Simulation summary

VCr2C2 [Cmcm] by r2SCAN → largest local moment 1.83 μB, magnetic polarization J 0.00 T, magnitude of the spin polarization at the Fermi level 0.00 %, ferromagnetic stabilization energy relative to the lowest competing magnetic order -117 meV per magnetic atom
AgMg2F6 [C2/m, #12] by r2SCAN → largest local moment 0.62 μB, magnetic polarization J 0.00 T, ferromagnetic stabilization energy relative to the lowest competing magnetic order -6 meV per magnetic atom
MnSi2B2O8 [P321, #150] by r2SCAN+U (remark: the magnetic order is undecided) → largest local moment 4.40 μB, magnetic polarization J 0.00 T, ferromagnetic stabilization energy relative to the lowest competing magnetic order 0.0 meV per magnetic atom
Zn4MoN4 [P-43m, #215] by r2SCAN → largest local moment 0.94 μB, magnetic polarization J 0.00 T, magnitude of the spin polarization at the Fermi level 0.00 %, ferromagnetic stabilization energy relative to the lowest competing magnetic order -14 meV per magnetic atom
MgNiCrO4 [P4122, #91] by r2SCAN+U (remark: the magnetic order is undecided) → largest local moment 1.79 μB, magnetic polarization J 0.00 T, ferromagnetic stabilization energy relative to the lowest competing magnetic order -1 meV per magnetic atom